| Crystal | Space group | Method | Total spin moment per formula unit [μB] |
|---|---|---|---|
| BiFeO4 | I4_1md, No. 109 | r2SCAN+U | 0.00 |